Sn2ZnIr2Ti2 (P-4m2)
functional: DFT (r2SCAN)
E_form: -0.59 eV per atom

LiSr2Fe3O6 (Fmmm)
functional: PBE+U
E_form: -2.02 eV per atom

Hg2ZnTe3 (I-4m2)
functional: DFT (LDA)
E_form: -0.18 eV per atom

Cr3B4 (Immm)
functional: DFT (r2SCAN)
E_form: -0.37 eV per atom
expt.: formation enthalpy -281.2 kJ/mol, or -0.4163 eV/atom (orthorhombic, 298 K)

1T-RhTe2
functional: DFT (r2SCAN)
E_form: -0.43 eV per atom

CuZr6Te2 (P-62m)
functional: DFT (r2SCAN)
E_form: -0.59 eV per atom

CrBrCl (C2/c)
functional: r2SCAN+U
E_form: -1.16 eV per atom

TiNb2Os3 (P2/m)
functional: DFT (r2SCAN)
E_form: -0.41 eV per atom

Au4Ba (I4/mmm)
functional: DFT (r2SCAN)
E_form: -0.52 eV per atom

Be2YbSi2 (C2/m)
functional: DFT (r2SCAN)
E_form: -0.36 eV per atom

A7 P (R-3m)
functional: r2SCAN+rVV10
E_form: 0.05 eV per atom
expt.: P (red): formation enthalpy -18.4 kJ/mol (298 K)

I2O5 (P-1)
functional: r2SCAN+D3
E_form: -0.22 eV per atom
expt.: I2O5 (P21/c): formation enthalpy -158.07 kJ/mol (298 K)